Task: estimate the DFT-PBEsol result for the Ta-Ni-Ga compound TaNi6Ga [No. 123].
Answer: formation enthalpy -0.40 eV/atom

Q: What does DFT-r2SCAN give for Sc2WO6 (scandium tungsten oxide) [No. 150]?
A: The B/G is 2.30, the longitudinal elastic wave velocity (vl) is 6.81 km s⁻¹, the speed of sound (transverse waves) is 3.57 km s⁻¹, the Debye-averaged speed of sound is 4.00 km s⁻¹, the Debye temperature θD is 524 K and the minimum lattice thermal conductivity is 1.5 W/m·K.

Task: estimate the DFT-r2SCAN result for Ni5In [Cmmm].
Answer: shear modulus G 76.8 GPa, Young's modulus E 202 GPa, negative ratio of transverse to axial strain 0.31, D_calc 9.46 g/cc, modulus of hydrostatic compression 181 GPa and universal anisotropy 0.98

Task: estimate the DFT-HSE06 result for molybdenum(VI) oxide [No. 173].
Answer: calculated energy band gap 3.52 eV
As measured, MoO3 (Pnma) has an optical gap of 3.05 eV (direct edge, optical spectra).

Q: What does DFT-r2SCAN give for Sr2Zn2O2TeS [P3m1]?
A: The r2SCAN gap without SOC is 1.14 eV.

Task: estimate the DFT-r2SCAN result for a (0 1 0)-oriented ytterbium(II) bromide surface [No. 58] (slab thickness = 13.5 Å) (remark: 4f levels left out).
Answer: surface ionization potential (IP) 7.71 eV

Q: What does DFT-r2SCAN give for hcp Re [P63/mmc]?
A: The D_calc is 21.04 g/cc, the cohesive energy is 7.54 eV/atom and the density of states at the Fermi energy is 0.713 per eV per atom.
As measured, it has a density of 21.02 g/cm³ (hcp, 293 K) and a cohesive energy of 769.9 kJ/mol, or 7.979 eV per atom (hcp, sublimation enthalpy at 298 K).

Q: What does DFT-r2SCAN give for K2YScTe8 (potassium yttrium scandium telluride) [No. 89]?
A: The Debye characteristic temperature from elastic data is 192.5 K.

Q: What does DFT-r2SCAN give for La2Sc2Si2N [I4/mmm]?
A: The number of electrons in occupied 3p states per Si atom is 3.2, the silicon 3p band centre (filled states only, Fermi level at zero) is -1.92 eV, the number of electrons in occupied 2p states per N atom is 4.1 and the nitrogen 2p band centre (filled states only, Fermi level at zero) is -3.83 eV.

Task: estimate the DFT-r2SCAN result for InTa4Se4S4 [No. 216].
Answer: electric field gradient (EFG) Vzz at indium nuclei 0.00 ×10²¹ V/m², electric field gradient (EFG) Vzz at tantalum nuclei 2.42 ×10²¹ V/m², asymmetry parameter η of the Ta EFG tensor 0.00, abs(CQ) for Ta 186 MHz, frequency of the uppermost Ta NQR line 39.8 MHz and electric field gradient (EFG) Vzz at selenium nuclei 12.0 ×10²¹ V/m²

Task: estimate the r2SCAN+rVV10 result for a (0 1 0)-oriented Li5PSe4Cl2 surface [No. 38].
Answer: specific surface energy 0.34 J/m2

Task: estimate the DFT-r2SCAN result for gadolinium pyrogermanate [No. 1].
Answer: mean Bader effective charge QB of Gd 2.24 e, mean Bader effective charge QB of Ge 2.44 e and mean Bader effective charge QB of O -1.34 e

Q: What does r2SCAN+U give for CeYAl2O6 (cerium yttrium aluminum oxide) [No. 44]?
A: The μ_Ce is 0.93 Bohr magnetons.

Task: estimate the DFT-r2SCAN result for Hf2ZrNiPt2Al3 [Amm2].
Answer: average interband dielectric loss factor ε″ over the 800–2500 nm band 27

Task: estimate the r2SCAN with HSE06 band edges result for an O self-interstitial (O_i) in rubidium tungstate [No. 12].
Answer: ZPL position for hole capture by a center of charge -1 3.32 eV, relaxation energy E_rel (hole capture, initial charge -1) 2.31 eV, mean phonon energy of the q → q + 1 hole-capture transition with q = -1 24 meV, lower bound on the Huang–Rhys factor S for hole capture in charge state -1 94.3, classical barrier ΔEb for non-radiative hole capture in the -1 charge state 0.11 eV and PL peak position for radiative hole capture by the -1 charge state 1.01 eV

Q: What does DFT-r2SCAN give for the Sr-Fe-Pd-Al compound SrFePdAl5 [No. 44]?
A: The mean Bader effective charge QB of Sr is 1.35 e, the mean Bader effective charge QB of Fe is -2.96 e, the mean Bader effective charge QB of Pd is -3.42 e and the mean Bader effective charge QB of Al is 1.01 e.

Task: estimate the r2SCAN+U shifted to the HSE06 gap result for Sr4MnF10 (strontium manganese fluoride) [No. 87].
Answer: absorption threshold for vertical transitions at α = 1 μm⁻¹ 8.36 eV, calculated absorption onset relative to the band gap 1.72 eV, absorption threshold for vertical transitions at α = 10 μm⁻¹ 8.83 eV, direct optical absorption coefficient α at λ = 589 nm 0.00 per μm and η_max of an ideal 0.5 μm thick solar cell (direct transitions only) 0.0 %

Q: What does DFT-r2SCAN give for a neutral interstitial N atom (N_i) in CaScS2 (calcium scandium sulfide) [No. 166] (calculated in a cell of 28 atoms)?
A: The density of states within about 0.4 eV of the Fermi energy is 0.334 states/eV per atom.

Q: What does r2SCAN+U give for Mn2(PO4)Cl [No. 33]?
A: The valence-band separation Ev1 − Ev2 within the VBM spin channel is 0.00 eV.

Q: What does GW (G0W0 from r2SCAN) give for cubic barium fluoride [No. 225]?
A: The calculated energy band gap is 10.45 eV.
As measured, it has a band gap of 10.59 eV (fluorite, low temperature).

Task: estimate the DFT-r2SCAN result for Pd4GaSi (palladium gallium silicide) [No. 62].
Answer: electric field gradient (EFG) Vzz at gallium nuclei 5.92 ×10²¹ V/m², asymmetry parameter η of the Ga EFG tensor 0.66, abs(CQ) for Ga 24.5 MHz, frequency of the uppermost Ga NQR line 13.1 MHz, electric field gradient (EFG) Vzz at silicon nuclei 1.02 ×10²¹ V/m² and asymmetry parameter η of the Si EFG tensor 0.45

Q: What does r2SCAN+rVV10 shifted to the HSE06 gap give for Cs2KBP2 [C2/m]?
A: The calculated absorption onset relative to the band gap is 0.15 eV, the absorption threshold for vertical transitions at α = 10 μm⁻¹ is 2.92 eV, the direct optical absorption coefficient α at λ = 589 nm is 0.00 per μm and the η_max of an ideal 0.5 μm thick solar cell (direct transitions only) is 8.3 %.

Task: estimate the DFT-r2SCAN result for MnAl2SeS3 [No. 1] (calculated at 300 K).
Answer: lattice thermal conductivity along the a axis within a single 100 nm grain 3.8 W/m·K, grain-interior phonon thermal conductivity parallel to b at 100 nm grain size 3.9 W/m·K and lattice contribution to the thermal conductivity along c within one grain of size 100 nm 4.7 W/m·K

Q: What does DFT-r2SCAN give for Na4Pd3PaO8 (sodium palladium protactinium oxide) [No. 12]?
A: The magnetic moment is 0.06 μB/atom.